DFT results

Al3OsU2 [P63/mmc, hexagonal], 189Os Mössbauer spectroscopy by r²SCAN -> Os IS (vs. 189Ir source) -0.53 mm/s
H7OsRb3 [Fmm2, orthorhombic], 189Os Mössbauer spectroscopy by r²SCAN -> Os IS (vs. 189Ir source) 0.10 mm/s
Sc2OsPt [Fm-3m], 189Os Mössbauer spectrum by r²SCAN -> Os IS (vs. 189Ir source) -1.07 mm/s, eQV_zz(Os) 0.00 mm/s